DFT results

According to PET-MAD-S 1.6 (machine-learned potential), MoHfSi (P3m1, no. 156) has a ΔE$_f$ of -0.1 eV/atom.